DFT results

We ran PBEsol on Cr3FeCo4 (I4/mmm) (-1.5% biaxial strain in the (001) plane) (remark: doubtful) and found that its ε<sub>⊥</sub> (normal to the (001) plane) is 1.413 %.